Q: What does r2SCAN give for Al₃C₃Cr₂W₄ in #15?
A: The μ_0M is 0.33 T and the spin polarisation at the Fermi level is -3 %.

Task: estimate the r2SCAN result for F₆PaRb₂ in #136.
Answer: μ_0M 0.054 T

Task: estimate the r2SCAN result for K₃O₆PtZn₂ in #12.
Answer: μ_0M 0.076 T and spin polarisation at the Fermi level -99 %

Q: What does r2SCAN give for PaSnN in P4/nmm?
A: The μ_0M is 0.15 T and the spin polarisation at the Fermi level is 77 %.

Q: What does r2SCAN give for Li₄NaPa₃Se₈ in #166?
A: The μ_0M is 0.12 T and the spin polarisation at the Fermi level is 100 %.

Task: estimate the r2SCAN result for RbK2PtO2 in Pnnm.
Answer: μ_0M 0.084 T

Q: What does r²SCAN+U give for Cs₂F₆NaV in #12?
A: The μ_0M is 0.14 T.

Q: What does r²SCAN+U give for orthorhombic YMnO3 in Pnma?
A: The μ_0M is 0.82 T.
In experiments on YMnO3 (hexagonal, P63cm), the saturation moment per atom is 0.04 μB (in a saturating field, average per Mn over oxygen-deficient strained film on Al2O3 with coexisting ferromagnetic and antiferromagnetic regions, SQUID magnetometry).